First-principles data

Formula, Symmetry, Method, Remark, Result
BaAl₂Sb₄, "C2/m, #12", r2SCAN+rVV10, -, total magnetic moment per formula unit 0.00 μB
Mg₄CeNdSi₄, "I4/mmm, #139", SOGGA, another spin order may be lower, magnetic moment 3.91 μB per formula unit
MnCo, "Pm-3m, #221", vdW-DF-cx, -, total magnetic moment 3.98 μB per formula unit
Fe12GaSi3, R-3m, DFT (r2SCAN), -, total magnetic moment 27.42 μB per formula unit
CrRh₂Cu, "Pmmm, #47", DFT (r2SCAN), -, total magnetic moment 0.00 μB per formula unit
Ni₂BeH, "I4mm, #107", DFT (r2SCAN), -, magnetic moment 0.00 μB per formula unit
Na₄Ra₂SnAs₄, "P6₃cm, #185", r2SCAN+rVV10, -, magnetic moment 0.00 μB/formula unit
Ba₂WO₂N₂, "Pnma, #62", DFT (r2SCAN), -, magnetic moment per formula unit 0.00 μB
Lu₃YMg₂Cd₂, "P-4m2, #115", DFT (r2SCAN), -, total spin moment 0.00 μB per formula unit
CuZn₃InS₅, "Cm, #8", DFT (r2SCAN), -, total spin moment 0.00 μB/formula unit
Y2CoMnO6, P21/c, DFT (PBE), -, net magnetic moment 0.00 μB/formula unit
BaGeTeO₆, "P312, #149", hybrid DFT (HSE06), -, total magnetization per formula unit 0.00 Bohr magnetons
Na2Zn(CO3)2, R-3m, DFT (r2SCAN), -, net magnetic moment 0.00 μB/formula unit
CuInZr₂S₆, "P-1, #2", r2SCANh, -, magnetic moment 0.00 μB/formula unit
Rb2CoZnF6, P4/mmm, DFT (r2SCAN), another spin order may be lower, total magnetic moment per formula unit 3.0 μB
NaAg₁₅Ga₁₆Se₂₄S₈, "P1, #1", hybrid DFT (HSE06), -, total spin moment 0.00 μB/formula unit